DFT results

Ti4ON (P2/m)
functional: DFT (r2SCAN)
electrical resistivity at 300 K: 43.6 μΩ cm

Nb3TiC2Sn2 (P3m1)
functional: DFT (PBEsol)
electrical resistivity at 300 K: 21.7 μΩ cm

TaNb2Ru (F-43m), on the lattice of TaV2Ru
functional: DFT (PBEsol)
electrical resistivity at 300 K: 6.3 μΩ cm

YPt5Sb (P4/mmm)
functional: DFT (r2SCAN)
electrical resistivity at 300 K: 17.0 μΩ cm

Zr3GaN (Cmcm)
functional: DFT (r2SCAN)
electrical resistivity at 300 K: 33.0 μΩ cm

MoWB (Cmcm)
functional: DFT (PBEsol)
electrical resistivity at 300 K: 15.5 μΩ cm

Ta2Mo2C3 (C2/m)
functional: DFT (r2SCAN)
electrical resistivity at 300 K: 47.3 μΩ cm

LaYAl2 (Amm2), on the lattice of LaYGa2
functional: DFT (PBEsol)
electrical resistivity at 300 K: 94.9 μΩ cm

BaPd2Cu3 (P6/mmm), on the lattice of BaNi2Cu3
functional: DFT (PBEsol)
electrical resistivity at 300 K: 10.2 μΩ cm

Pd2Si (Pnma)
functional: DFT (r2SCAN)
electrical resistivity at 300 K: 18.0 μΩ cm
measured: Pd2Si (P-62m): resistivity = 30 μΩ cm

Pd4Si (Cmmm)
functional: DFT (PBEsol)
electrical resistivity at 300 K: 7.5 μΩ cm
measured: Pd4Si (amorphous): resistivity = 102 μΩ cm (metallic glass)

LaPt2Al2 (I4/mmm)
functional: DFT (PBEsol)
electrical resistivity at 300 K: 21.6 μΩ cm

Co2Al3 (I4/mmm)
functional: DFT (PBEsol)
electrical resistivity at 300 K: 22.0 μΩ cm

Ti2ZnAl3 (P63/mmc)
functional: DFT (r2SCAN)
electrical resistivity at 300 K: 37.9 μΩ cm

Ti3AuC (Pm-3m)
functional: DFT (r2SCAN)
electrical resistivity at 300 K: 28.0 μΩ cm

ZrWGeSi3 (P4mm), on the lattice of TaWGeSi3
functional: DFT (r2SCAN)
electrical resistivity at 300 K: 22.5 μΩ cm